Simulation summary

r2SCAN+rVV10 gives orthorhombic CoMn2Br6 (Pnnm, No. 58) a volume of the conventional unit cell (Z = 2) of 447.5 Å³ and a volume per atom of 24.86 Å³. GFN1-xTB (tight binding) gives Ga8P7Sb (I-42m) a unit cell volume of 742.0 Å³ and a number of formula units Z of 2. LDA gives cubic MgScPtAu (F-43m, No. 216) a unit cell volume (16 atoms) of 266.3 Å³. r2SCAN+rVV10 predicts that tetragonal SrPbSe2 (I41/amd, No. 141) has a unit cell volume of 476.2 Å³, a number of formula units Z of 4 and a volume per atom of 29.76 Å³. HSE06 predicts that tetragonal ZrRu2N (P4/nmm, No. 129) (remark: doubtful) has a unit cell volume of 104.1 Å³ and a number of atoms in the cell of 8. PBEsol gives Ca2La (Fd-3m) a cell volume V (Z = 8) of 977.5 Å³. revPBE predicts that tetragonal TiO2 (P42/nmc, No. 137) has a unit cell volume (Z = 2) of 63.86 Å³. r2SCAN gives tetragonal HgZnGeS4 (I-4, No. 82) a unit cell volume of 316.5 Å³ and a number of formula units Z of 2. PBEsol predicts that AgTeS (P1) has a unit cell volume of 299.2 Å³ and a number of atoms in the cell of 12. r2SCAN+SOC gives Sr4SbAs (P4/mmm) a volume of the conventional unit cell (6 atoms) of 221.7 Å³. r2SCAN0+SOC predicts that orthorhombic BaSrHgAs2 (Cmc21, No. 36) has a cell volume of 601.6 Å³ and a number of atoms in the cell of 20. r2SCAN gives trigonal SrBeAsH (P3m1, No. 156) a volume of the conventional unit cell (Z = 1) of 65.37 Å³ and a volume per atom of 16.34 Å³. r2SCAN predicts that bcc Fe (Im-3m, No. 229) has a cell volume (2 atoms) of 23.48 Å³. HSE06 predicts that BaPtGaSn2 (I4mm) has a cell volume V of 251.6 Å³ and a number of atoms in the cell of 10. r2SCAN+rVV10 predicts that trigonal Pd7Ag2 (P-31m, No. 162) has a cell volume V of 136.8 Å³, a number of atoms in the cell of 9 and a volume per atom of 15.20 Å³. PET-OMAD-S (machine-learned potential) gives monoclinic CoNiSi2 (P21, No. 4) a cell volume V of 86.33 Å³, a number of atoms in the cell of 8 and a volume per atom of 10.79 Å³. r2SCAN+rVV10 predicts that tetragonal Cu2ZnNiTe4 (I-42m, No. 121) has a unit-cell volume of 400.0 Å³ and a number of atoms in the cell of 16. r2SCAN predicts that monoclinic WNb4 (C2/m, No. 12) has a volume of the conventional unit cell (10 atoms) of 174.9 Å³ and a volume per atom of 17.49 Å³. r2SCAN+rVV10 gives rhombohedral La2SbAs (R-3m, No. 166) a conventional cell volume (hexagonal axes) of 384.4 Å³ and a number of atoms in the cell of 12. MACE-MPA-0 (machine-learned potential) predicts that double perovskite Sr2YSbO6 has a volume of the conventional unit cell (20 atoms) of 289.6 Å³ and a volume per atom of 14.48 Å³. r2SCAN predicts that NaLaPb2O6 (P4/mmm) has a cell volume V (10 atoms) of 149.9 Å³. r2SCAN predicts that tetragonal Tl2IrF6 (I4/mmm, No. 139) has a unit cell volume (18 atoms) of 315.0 Å³. EAM (force field) predicts that tetragonal Zr2TiAu (P42/mmc, No. 131) has a conventional cell volume of 171.4 Å³ and a number of formula units Z of 2. PBEsol predicts that trigonal Nb2Mo (P-3m1, No. 164) has a volume of the conventional unit cell (3 atoms) of 49.94 Å³. PBEsol gives tetragonal B2NSb (I-42d, No. 122) a cell volume V of 173.0 Å³ and a number of formula units Z of 4. WC gives hexagonal Cs3Bi (P63/mmc, No. 194) a cell volume V of 394.8 Å³ and a number of atoms in the cell of 8. r2SCAN gives Li2ZnO2 (P21/m) a unit cell volume of 105.2 Å³ and a number of atoms in the cell of 10. PET-MAD-S 1.6 (machine-learned potential) predicts that BiO2 (C2/c) has a unit cell volume (24 atoms) of 341.9 Å³. r2SCAN gives tetragonal Lu5Ni2Sn (I4/mcm, No. 140) a volume of the conventional unit cell (32 atoms) of 722.9 Å³. HSE06 predicts that trigonal Rb3HCl2 (P-3m1, No. 164) has a conventional cell volume of 203.9 Å³ and a number of formula units Z of 1. rigid-ion Morse (force field) predicts that MgZrO3 (R3c) has a unit cell volume (hexagonal axes, 30 atoms) of 352.1 Å³. r2SCAN gives tetragonal MgVIr2 (P4/mmm, No. 123) a volume of the unit cell of 57.60 Å³, a number of formula units Z of 1 and a volume per atom of 14.40 Å³.